DFT results

SrNi3Cu9 in C2/m, no. 12 was studied in DFT (r2SCAN), where its DOS(E_F) equals 0.42 per eV per atom.
Ag2SnTe3 in Fdd2, no. 43 was studied in r2SCAN+rVV10, where its DOS(E_F) equals 0.005 per eV per atom.
Within DFT (r2SCAN), Co2Ge3 in C2/c is found to have a DOS(E_F) of 0.32 per eV per atom.
Within DFT (r2SCAN), Y3IrGa3Ge2 in P-62m, no. 189 is found to have a DOS(E_F) of 0.22 per eV per atom.
Within DFT (r2SCAN), V3Te4 in C2/m is found to have a DOS(E_F) of 0.61 per eV per atom.
Zn3In2Ga4 in Fmmm was studied in DFT (r2SCAN), where its DOS(E_F) equals 0.34 per eV per atom.
Within DFT (r2SCAN), Ti2IrPd5 in Pbam, no. 55 is found to have a DOS(E_F) of 0.44 per eV per atom.
ordered ScHf0.5Zr0.5 in Pmm2, no. 25 was studied in DFT (r2SCAN), where its DOS(E_F) equals 1.26 per eV per atom.